| crystal | space group | theory | remark | result |
|---|---|---|---|---|
| Pb3CdTe4 | Cmmm, no. 65 | PET-OMAD-S (machine-learned potential) | - | unit cell volume (Z = 2) 508.2 Å³ |
| VSb4 | C2/c, no. 15 | LDA | doubtful | cell volume 507.8 Å³; number of formula units Z 4 |
| MgCu2In | P4/mmm, no. 123 | GGA-PBEsol | - | unit cell volume (4 atoms) 62.27 Å³; volume per atom 15.57 Å³ |
| YHfGe | P4/nmm, no. 129 | HSE | - | volume of the conventional unit cell 137.5 Å³; number of formula units Z 2 |